formula & symmetry & theory & result \\
\hline
Ni5Pt6Ga & Cmmm & DFT-r2SCAN & E_form -0.2 eV atom⁻¹ \\
tetragonal ScPt₆Sb & P4/mmm & DFT-r2SCAN & bare intraband plasma frequency ħω_p 2.58 eV; lowest bare plasma energy over all polarisations 2.47 eV; first (lowest) plasmon energy 12.96 eV; solar absorptance of an opaque sample 43 %; daylight transmittance of a 10 nm film 13 %; spectral extent of optical hyperbolicity 0.00 eV \\